Computed values

At the r2SCAN level, Al1 Ca5 (Cmmm, #65) shows a Ca–Al nearest-neighbor distance of 3.45 Å and a smallest calcium–calcium separation d_min of 3.47 Å.
At the r2SCAN+rVV10 level, La4 P1 Pt1 Te2 (P2/m, #10) shows an interband imaginary permittivity ε″ at 3 eV of 7.4 and an interband imaginary permittivity ε″ at 5 eV of 8.3.
According to r2SCAN+rVV10 shifted to the HSE06 gap, BaAs2S4 (P1) has a long-wavelength refractive index of 2.46, an optical dielectric constant of 6.05, an index of refraction n for 589 nm light of 2.64, a static electronic birefringence of 0.303, a birefringence (λ = 589 nm) of 0.371 and an optical absorption edge at 1 μm⁻¹ (direct transitions only) of 2.92 eV.
At the r2SCAN+rVV10 with HSE06 band edges level, R-3m antimony telluride (0001) on P21/c PrCuS2(001) (remark: 4f levels left out) shows a valence band offset of Sb2Te3 with respect to PrCuS2 of 0.768 eV and a conduction band offset of Sb2Te3 with respect to PrCuS2 of -1.08 eV.
According to r2SCAN+rVV10, F5 Hg2 Si1 (P21/m, #11) has a mass per unit volume of 6.73 g/cm^3, a formation energy ΔEcp relative to the most competing phases of 56 meV atom⁻¹, a crystal binding energy relative to isolated atoms of 3.80 eV per atom and a density of states at the Fermi level of 0.05 per eV per atom.
At the r2SCAN level, Nd1 Pd1 Zn1 (P-62m, #189) shows a Pd–Zn nearest-neighbor distance of 2.66 Å and a Nd–Pd nearest-neighbor distance of 2.99 Å.
At the r2SCAN+rVV10 level, H13 N3 O8 S2 (C2/c, #15) shows an O 2p electron count per atom (filled states) of 4.9 and an occupied O 2p band center relative to the valence band maximum of -2.46 eV.
In experiments on MnSi (P213), the formation enthalpy is -58.8 kJ/mol, or -0.305 eV/atom (298 K). At the rVV10 level, B20 MnSi shows a ΔEf of -0.37 eV per atom.